First-principles data

Q: What does phonons at Γ and the response to a field (r2SCAN+U) give for hexagonal perovskite BaNiO3 (temperature: 900, bands: hse06, carriers: electrons, doping: 19)?
A: The polar phonon's effective energy is 30 meV.

Task: estimate the r2SCAN+U result for Ca4Ag2O7 (P21/c) (temperature: 600, carriers: holes, doping: 19).
Answer: polar phonon's effective energy 45 meV and longitudinal modulus, as AMSET was given it 154 GPa